## chalcopyrite AgInS2 (I-42d), neutral Ag vacancy, Ag-rich
r2SCAN results
E<sub>f</sub> (unrelaxed): 1.29 eV